According to r2SCAN+rVV10, C16H16N6O8 in C2 has an electron mass 2° off the ab-plane normal of 0.95 m_e, an effective mass of electrons at an angle of 2° to the crystallographic a axis of 4.2 m_e and a m$_{e}$*[010] of 4.5 m_e.

At the DFT-r2SCAN level, monoclinic RbAu(N$_{3}$)$_{4}$ in C2/c, monoclinic shows an effective mass of electrons at an angle of 13° to [101] of 2.3 m_e, a m$_{e}$*[010] of 5.8 m_e and an effective mass m$_{n}$* for electrons 23° away from the c axis of 17 m_e.